Simulation summary

Crystal, Space group, Case, Method, Remark, Result
Zr3S2Se4, P-3m1, +2% biaxial strain in the (0001) plane, rVV10+SOC, -, lowest optical phonon frequency at Γ (imaginary shown as negative) 21.10 cm⁻¹
ZnHgCd2Se4, Cm, -0.8% biaxial strain in the (001) plane, DFT (PBEsol), -, lowest optical phonon frequency at Γ (imaginary shown as negative) 22.55 cm⁻¹
RbAgI4, C2/m, -, r2SCAN+rVV10, -, electron band mass 0.54 m0
NiTa3, P4/mmm, -, hybrid DFT (HSE06), -, lowest optical phonon frequency at Γ (imaginary shown as negative) 83.10 cm⁻¹
ReMo2WS8, Cm, "free-standing 2D crystal, 1 layer", rev-vdW-DF2, -, cleaving energy 0.41 J/m2
Sc3Al2N5, R-3m, "+3% biaxial strain in the (0001) plane, other dimensions held", hybrid DFT (HSE06), -, lowest optical phonon frequency at Γ (imaginary shown as negative) 114.1 cm⁻¹
CdK2Cl3F, Immm, -, r2SCAN+rVV10, -, computed band gap Eg 4.22 eV
Ru(0001) on BaWO4(001) (scheelite structure), -, -, r2SCAN+rVV10 with HSE06 band edges, -, n-SBH 2.01 eV
Sr2W2N5, C2/m, -, DFT (r2SCAN), -, D(E) averaged from about 0.2 eV below to about 0.2 eV above EF 0.159 states/eV per atom
ZnIn2GeN4, I-42m, -, "r2SCAN, static, by perturbation theory", -, maximum static SHG coefficient for parallel polarizations 6.91 pm/V; static Kurtz–Perry effective NLO coefficient dKP 5.06 pm/V
Cr2OSe, P2_1/m, -, DFT (r2SCAN), -, Pugh's ratio B/G 3.52; longitudinal speed of sound 4.77 km s⁻¹; transverse wave speed cT 2.16 km s⁻¹; mean acoustic wave velocity 2.44 km s⁻¹; θD 292 K; minimum phonon thermal conductivity 0.82 W/mK
InP1−xAsx (x = 0.378), F-43m, random mixed crystal, hybrid DFT (HSE06), -, computed fundamental gap including spin–orbit effects 0.96 eV; computed Eg bowing factor 0.10 eV
BiSc4Te3, I4/mmm, "Mn incorporated on the Bi sublattice (MnBi), 1 in 4", DFT (r2SCAN), -, D(E) averaged from about 0.4 eV below to about 0.4 eV above EF 0.561 states/eV per atom
CaPd2F6, C2/c, -, DFT (r2SCAN), -, Pd 4d orbital occupancy per atom 8.4; occupied Pd 4d band centre relative to the VBM -1.83 eV; F 2p orbital occupancy per atom 5.6; occupied F 2p band centre relative to the VBM -4.81 eV
C11H16Cl4, P2_1, -, r2SCAN+rVV10, -, atomic volume 10.2 Å^3/atom
Y2SrGeN4, Cmcm, holes, r2SCAN + SOC, -, "S (300 K, doping 1e+18 cm⁻³) 623 μV/K; S (300 K, doping 1e+19 cm⁻³) 428 μV/K; S (300 K, doping 1e+20 cm⁻³) 252 μV/K; S (300 K, doping 1e+21 cm⁻³) 105 μV/K"
MgBi2Te4, R-3m, -, r2SCAN + SOC, -, r2SCAN gap with SOC 0.08 eV
C11H14ClNO, P-1, -, r2SCAN+rVV10 shifted to the HSE06 gap, -, refractive index in the long-wavelength limit 1.73; electronic contribution to the dielectric constant 3.00; index of refraction at 589 nm 1.77; long-wavelength refractive-index anisotropy 0.314; Δn at 589 nm 0.357; Abbe's number 26
Ca3NBr3, P2_1/m, (001) slab, r2SCAN+rVV10, -, surface energy per unit area 0.21 J/m2
In2O3, Pbca, -, r2SCAN shifted to the HSE06 gap, -, computed energy difference ΔE (absorption onset minus band gap) 0.42 eV; energy at which direct absorption first reaches 10 per micrometre 3.73 eV; direct optical absorption coefficient α at λ = 589 nm 0.00 per μm; theoretical maximum power conversion efficiency of a 0.5 μm thick solar cell from direct absorption 5.0 %
Cd3SeS2, Fdd2, "N incorporated on the Se sublattice (NSe), in the growth that favours it most", r2SCAN+rVV10 with HSE06 band edges, further charges may be stable, formation energy for EF in the middle of the band gap 3.01 eV
Zn4Mg2Ba3, C2/m, -, DFT (r2SCAN), -, absorption cross section per unit volume of a small sphere in water from 400 to 700 nm 34 μm²/μm³; absorption cross section per unit volume of a small sphere in water from 700 to 1350 nm 4.8 μm²/μm³
Ca2Pd3Zn, R-3m, "neutral Zn vacancy, 24-atom cell", DFT (r2SCAN), -, D(E) averaged from about 0.4 eV below to about 0.4 eV above EF 0.350 states/eV per atom
BaSiF6, R-3m, -, vdW-DF2, -, computed Eg (direct) 7.193 eV